Computed values

When YPd2In [Fm-3m, no. 225] is calculated with r²SCAN, the ε_2 at 3 eV excluding the intraband (Drude) term is 5.7 and the ε_2 at 5 eV excluding the intraband (Drude) term is 6.9.